Simulation summary

Calculations on tetragonal CuInSe2(110) covered by orthorhombic KCuO2(010) with r2SCAN+rVV10 with HSE06 band edges yield a VBM of KCuO2 relative to CuInSe2 of 0.00339 eV and a CBM of KCuO2 relative to CuInSe2 of 2.20 eV.

With r2SCAN+rVV10, we obtain for CuZnTe2 (space group I-42d) a wavelength of the dip in reflectivity of 620 nm and a reflectivity at the dip of 4 %.

With r2SCAN+U, we obtain for the Ta 4f7/2 core level of TaV2O6 (space group Amm2) a binding energy relative to the valence band maximum of 25.36 eV.

With DFT (r2SCAN), we obtain for Sr2Pd6As (space group C2/m) a reflectance (λ = 450 nm) of 46 %, a reflectance (λ = 550 nm) of 48 %, a reflectance (λ = 633 nm) of 52 % and a reflectance (λ = 650 nm) of 53 %.

With r2SCAN+rVV10, we obtain for Cs6I2Br3 (space group C2/m) an interstitial electron count per f.u. of 0.41.

Calculations on NaLi2Lu3S6 (space group C2/m) with r2SCAN+D4 yield a mean high-frequency relative permittivity of 5.217 and a long-wavelength index of refraction (isotropic average) of 2.284.

With hybrid DFT (HSE06), we obtain for an iodine dopant on a tellurium site in Ga2Te5 (space group Cmc21) (site 4a: 0 0.14 0.57) (remark: further charges may be stable) an E(+/−) - E_VBM of 1.15 eV and an E_CBM - E(+/−) of 0.09 eV.

With HSE06 with spin–orbit coupling, we obtain for electrons in Na3VO3S (space group R3c) (remark: The electrons are so heavy that they may hop rather than move in bands, which the calculation assumes) a Seebeck coefficient S at T = 300 K and doping concentration 1e+18 cm⁻³ of -778 μV K⁻¹, a Seebeck coefficient S at T = 300 K and doping concentration 1e+19 cm⁻³ of -580 μV K⁻¹, a Seebeck coefficient S at T = 300 K and doping concentration 1e+20 cm⁻³ of -383 μV K⁻¹ and a Seebeck coefficient S at T = 300 K and doping concentration 1e+21 cm⁻³ of -196 μV K⁻¹.

With DFT (LDA), we obtain for MoCo4Al5 (space group P4/mmm) (under biaxial strain of -3% in the (100) plane) (remark: doubtful: the average over energy may be far from the value at the Fermi level itself, and can even change the other way) an average DOS within approximately ±0.2 eV of the Fermi level of 0.595 states/eV per atom.

With r2SCAN with spin–orbit coupling, we obtain for holes in ordered Hg0.25Zn0.75Se (space group Pmn21) a Seebeck coefficient S at T = 300 K and doping concentration 1e+18 cm⁻³ of 450 μV K⁻¹, a Seebeck coefficient S at T = 300 K and doping concentration 1e+19 cm⁻³ of 265 μV K⁻¹, a Seebeck coefficient S at T = 300 K and doping concentration 1e+20 cm⁻³ of 128 μV K⁻¹ and a Seebeck coefficient S at T = 300 K and doping concentration 1e+21 cm⁻³ of 43 μV K⁻¹.

With DFT (r2SCAN), we obtain for B2 NiAl (space group Pm-3m) a degree of current spin polarization (negative when minority-spin dominated) of 0.00 %, a minimum directional plasma frequency of 7.34 eV, a maximum plasma frequency over all directions of 7.34 eV, a ρλ of 7.3 10⁻¹⁶ Ω m², a ρ_0λ along the optimal transport axis of 7.3 10⁻¹⁶ Ω m² and a resistivity scaling figure of merit ρ_0 × λ (worst axis) of 7.3 10⁻¹⁶ Ω m².

With DFT (r2SCAN), we obtain for Rb2Sb4O11 (space group C2/m) an average Bader volume of Rb of 27.2 Å3, an average Bader volume of Sb of 9.1 Å3 and an average Bader volume of O of 15.4 Å3.

Calculations on Ga2AlPSe3 (space group Cm) with r2SCAN+rVV10 yield a magnetic moment per atom of 0.00 Bohr magnetons per atom.

Calculations on Gd3NbO7 (space group P-1) with DFT (r2SCAN) yield an elastic modulus c45 of 7.0 GPa, an elastic modulus c46 of -2.0 GPa and an elastic modulus c56 of 4.9 GPa.

Calculations on RbSr3Cu4Cl12 (space group R32) with r2SCAN+U+rVV10 yield a ΔE_f of -1.72 eV atom⁻¹.

With r2SCAN+U+rVV10, we obtain for Cs2HgMoCl6 (space group R-3m) a Hg-projected spin moment magnitude from a calculation with spin-orbit coupling of 0.31 μB.

With r2SCAN+rVV10, we obtain for NiPdSe4 (space group P2/m) a Drude plasma energy ħΩ_p of 4.22 eV, a root-mean-square Fermi velocity of 5.51 ×10⁵ m/s, a product of resistivity and mean free path of 16.0 ×10⁻¹⁶ Ω m², a minimum plasma frequency of 3.98 eV, a largest principal value of ω_p of 4.41 eV and a resistivity–mean free path product along the best axis of 15.1 ×10⁻¹⁶ Ω m².

Calculations on Rb6CaO4 (space group P63mc) with DFT (r2SCAN) yield a Bader partial charge averaged over Rb sites of 0.77 e, a Bader partial charge averaged over Ca sites of 1.46 e and a Bader partial charge averaged over O sites of -1.52 e.

With r2SCAN shifted to the HSE06 gap, we obtain for MoN2 (space group P-6m2) a computed absorption onset relative to the band gap of 0.61 eV, a direct absorption onset at α = 10 μm⁻¹ of 2.18 eV, an α at 589 nm (direct transitions only) of 9.2 per μm and a limiting efficiency of a 0.5-micrometre-thick solar cell based on the direct absorption spectrum of 15.8 %.

With DFT (r2SCAN), we obtain for AgBiW2O8 (space group C2/m) a Bader partial charge averaged over Ag sites of 0.76 e, a Bader partial charge averaged over Bi sites of 2.16 e, a Bader partial charge averaged over W sites of 3.07 e and a Bader partial charge averaged over O sites of -1.13 e.

With DFT (r2SCAN), we obtain for AgGa3Al6 (space group Cmc21) a Bader partial charge averaged over Ag sites of -1.15 e, a Bader partial charge averaged over Ga sites of -0.79 e and a Bader partial charge averaged over Al sites of 0.59 e.

Calculations on LiTa3O8 (space group P21/c) (for T = 300 K) with DFT (r2SCAN) yield a force from third-order IFCs as % of that from second-order IFCs at classical thermal displacements of 14, a four-phonon percentage of the total scattering rate of heat-carrying phonons of 5 and a coherence contribution to lattice thermal conductivity in percent of 17.

Calculations on Y3Ge2Si2 (space group C2/m) with DFT (r2SCAN) yield an elastic modulus c46 of 0.0 GPa.

With DFT (r2SCAN), we obtain for Ba2PtSi3 (space group Fmmm) a CIE 1976 lightness of 62, an a* of 8, a b* of -8 and a chroma C* of 12.